Compound; Symmetry; Theory; Remark; Result
MgGaVO4; P4_122, No. 91; r²SCAN+U and HSE06; signs depend on the cell's orientation; piezoelectric stress coefficient (e14) 0.01 C/m²
CaMg2WN4; Pmn2_1, No. 31; r2SCAN meta-GGA; signs depend on the cell's orientation; "piezoelectric stress coefficient (e15) 0.11 C/m²; piezoelectric stress coefficient (e24) 0.40 C/m²; piezoelectric stress coefficient (e31) 0.57 C/m²; piezoelectric stress coefficient (e32) 0.35 C/m²; piezoelectric stress coefficient (e33) -1.18 C/m²"
Sr2ZnAsP; Cmc21; r²SCAN+rVV10 and r²SCAN; signs depend on the cell's orientation; "piezoelectric stress coefficient (e15) -0.06 C/m²; piezoelectric stress coefficient (e24) -0.55 C/m²; piezoelectric stress coefficient (e31) 0.04 C/m²; piezoelectric stress coefficient (e32) -0.87 C/m²; piezoelectric stress coefficient (e33) 0.85 C/m²"
C2H4AgN5O5; Cc; r²SCAN+rVV10 and r²SCAN; signs depend on the cell's orientation; "piezoelectric stress coefficient (e31) -0.07 C/m²; piezoelectric stress coefficient (e32) -0.21 C/m²; piezoelectric stress coefficient (e33) -0.34 C/m²; piezoelectric stress coefficient (e35) -0.02 C/m²"
Zn5TeSe4; I-4m2; r2SCAN meta-GGA; signs depend on the cell's orientation; "piezoelectric stress coefficient (e15) 0.03 C/m²; piezoelectric stress coefficient (e31) 0.04 C/m²"
K2MnV2O7; P-42_1m, No. 113; r²SCAN+U and HSE06; signs depend on the cell's orientation; "piezoelectric stress coefficient (e14) 0.01 C/m²; piezoelectric stress coefficient (e36) -0.13 C/m²"
Bi3CoO7; Ama2, No. 40; r²SCAN+U; signs depend on the cell's orientation; "piezoelectric stress coefficient (e15) 0.51 C/m²; piezoelectric stress coefficient (e24) 0.42 C/m²; piezoelectric stress coefficient (e31) 0.26 C/m²; piezoelectric stress coefficient (e32) 0.55 C/m²; piezoelectric stress coefficient (e33) 0.31 C/m²"
Ca3GeS4; Pmm2, No. 25; r2SCAN meta-GGA; signs depend on the cell's orientation; "piezoelectric stress coefficient (e15) 1.61 C/m²; piezoelectric stress coefficient (e24) 0.41 C/m²; piezoelectric stress coefficient (e31) -0.10 C/m²; piezoelectric stress coefficient (e32) 0.17 C/m²; piezoelectric stress coefficient (e33) 0.35 C/m²"
CdGaPS; R3m, No. 160; r2SCAN meta-GGA; signs depend on the cell's orientation; "piezoelectric stress coefficient (e15) -0.06 C/m²; piezoelectric stress coefficient (e22) -0.04 C/m²; piezoelectric stress coefficient (e31) -0.09 C/m²; piezoelectric stress coefficient (e33) 0.15 C/m²"
ZnBeTe2; Cm; r²SCAN+rVV10 and r²SCAN; signs depend on the cell's orientation; "piezoelectric stress coefficient (e31) 0.07 C/m²; piezoelectric stress coefficient (e32) -0.03 C/m²; piezoelectric stress coefficient (e33) 0.00 C/m²; piezoelectric stress coefficient (e35) 0.02 C/m²"
MgCrP2O7; C2; r²SCAN+U and HSE06; signs depend on the cell's orientation; "piezoelectric stress coefficient (e14) -0.99 C/m²; piezoelectric stress coefficient (e16) 0.11 C/m²; piezoelectric stress coefficient (e21) -0.11 C/m²; piezoelectric stress coefficient (e22) 0.03 C/m²; piezoelectric stress coefficient (e23) -0.01 C/m²; piezoelectric stress coefficient (e25) 0.07 C/m²"
W3MoTe4Se4; P3m1, No. 156; r²SCAN+rVV10 and r²SCAN; signs depend on the cell's orientation; "piezoelectric stress coefficient (e15) 0.00 C/m²; piezoelectric stress coefficient (e22) 0.05 C/m²; piezoelectric stress coefficient (e31) 0.00 C/m²; piezoelectric stress coefficient (e33) 0.00 C/m²"
SrAg2SiSe4; I222, No. 23; r²SCAN+rVV10 and r²SCAN; signs depend on the cell's orientation; "piezoelectric stress coefficient (e14) 0.10 C/m²; piezoelectric stress coefficient (e25) -0.01 C/m²; piezoelectric stress coefficient (e36) -0.03 C/m²"
C2H8Cl2MnN4O2; Iba2, No. 45; r²SCAN+rVV10 and HSE06; signs depend on the cell's orientation; "piezoelectric stress coefficient (e15) 0.03 C/m²; piezoelectric stress coefficient (e24) -0.09 C/m²; piezoelectric stress coefficient (e31) 0.20 C/m²; piezoelectric stress coefficient (e32) -0.25 C/m²; piezoelectric stress coefficient (e33) 0.01 C/m²"
MgIn2Te2Se2; C2, No. 5; r²SCAN+rVV10 and r²SCAN; signs depend on the cell's orientation; "piezoelectric stress coefficient (e14) 0.04 C/m²; piezoelectric stress coefficient (e16) -0.19 C/m²; piezoelectric stress coefficient (e21) -0.23 C/m²; piezoelectric stress coefficient (e22) -0.01 C/m²; piezoelectric stress coefficient (e23) 0.17 C/m²; piezoelectric stress coefficient (e25) 0.02 C/m²"
RhSi3P2; P1; r2SCAN meta-GGA; signs depend on the cell's orientation; "piezoelectric stress coefficient (e31) -0.02 C/m²; piezoelectric stress coefficient (e32) 0.01 C/m²; piezoelectric stress coefficient (e33) -0.03 C/m²; piezoelectric stress coefficient (e34) -0.05 C/m²; piezoelectric stress coefficient (e35) -0.04 C/m²; piezoelectric stress coefficient (e36) -0.04 C/m²"
V4O5(AsO4)2; P1, No. 1; r²SCAN and HSE06; signs depend on the cell's orientation; "piezoelectric stress coefficient (e31) -0.11 C/m²; piezoelectric stress coefficient (e32) -0.03 C/m²; piezoelectric stress coefficient (e33) -0.63 C/m²; piezoelectric stress coefficient (e34) 0.06 C/m²; piezoelectric stress coefficient (e35) 0.01 C/m²; piezoelectric stress coefficient (e36) -0.31 C/m²"
BaAu2SnSeS3; P1, No. 1; r²SCAN+rVV10 and r²SCAN; signs depend on the cell's orientation; "piezoelectric stress coefficient (e21) 0.06 C/m²; piezoelectric stress coefficient (e22) 0.04 C/m²; piezoelectric stress coefficient (e23) -0.13 C/m²; piezoelectric stress coefficient (e24) 0.06 C/m²; piezoelectric stress coefficient (e25) 0.05 C/m²; piezoelectric stress coefficient (e26) 0.00 C/m²"
Ti2Pt2InSb; I-42d, No. 122; r2SCAN meta-GGA; signs depend on the cell's orientation; "piezoelectric stress coefficient (e14) 0.51 C/m²; piezoelectric stress coefficient (e36) 0.53 C/m²"
AgIn3Se5; P1; r²SCAN+rVV10 and r²SCAN; signs depend on the cell's orientation; "piezoelectric stress coefficient (e31) 0.04 C/m²; piezoelectric stress coefficient (e32) 0.06 C/m²; piezoelectric stress coefficient (e33) 0.05 C/m²; piezoelectric stress coefficient (e34) -0.01 C/m²; piezoelectric stress coefficient (e35) -0.19 C/m²; piezoelectric stress coefficient (e36) -0.13 C/m²"
melilite-type Ca2ZnSi2O7; -; r2SCAN meta-GGA; signs depend on the cell's orientation; "piezoelectric stress coefficient (e14) 0.15 C/m²; piezoelectric stress coefficient (e36) -0.11 C/m²"